Calculated properties

Task: estimate the r²SCAN result for Al3GaBa2 (Pmm2, orthorhombic).
Answer: net moment per formula unit 0.08 μB

Q: What does AM05 give for L21 InPd2Mn?
A: The net moment per formula unit is 4.23 μB.

Q: What does r²SCAN give for TaNb3In10 (Amm2)?
A: The net moment per formula unit is 0.00 μB.

Q: What does r2SCAN+U give for NbCo3Li2O8 (P63mc, hexagonal)?
A: The net moment per formula unit is 0.00 μB.